* LaCuOS (P4/nmm): optB86b-vdW lattice constant a 3.971 Å, lattice constant c 8.432 Å; vs experimental value: a = 3.993, c = 8.553 Å (ZrCuSiAs type)
* Ta2WN3 (P3): r2SCAN lattice constant a 5.188 Å, lattice constant c 5.797 Å, density 14.45 g/cm³, mean distance to the nearest neighbour 2.064 Å, shortest distance from N to its first shell of neighbours 2.001 Å, longest distance from N to its first shell of neighbours 2.177 Å